At the r2SCAN level, CsLiGeF6 (P312) (-3% biaxial strain in the (0001) plane) shows a minimum optical phonon frequency ω_min at the Γ point (imaginary modes negative) of 51.43 cm^-1.

At the HSE06 level, a carbon–hydrogen defect pair (C(Si)–Hᵢ) in β-trisilicon tetranitride shows an Eb for C(Si)⁰ + Hᵢ⁺ → (C(Si)–Hᵢ)⁺ (positive if bound) of 0.99 eV, an Eb for C(Si)⁰ + Hᵢ⁻ → (C(Si)–Hᵢ)⁻ (positive if bound) of 1.89 eV and an Eb for C(Si)²⁻ + Hᵢ⁻ → (C(Si)–Hᵢ)³⁻ (positive if bound) of 1.32 eV.

According to HSE06, ordered Mg₀.₅Zn₀.₅S₀.₈₇₅Se₀.₁₂₅ (Pm) has a theoretical largest gap near EF of 3.242 eV and a theoretical energy separation between the highest filled and lowest empty states of 3.242 eV.

At the r²SCAN+rVV10 level, MgBeSe2 (I-42d) shows a density of 3.76 g/cm^3, an E_compound − E_competing phases of 53 meV atom⁻¹ and an atomisation energy per atom of 3.93 eV per atom.